compound, space group, system, theory, site-projected magnetic moment of the outermost Co atoms [μ_B]
Ba2La2CoTe2O12, R-3, "(01-12)-oriented surface, terminated by LaO over O", r²SCAN+U, 2.50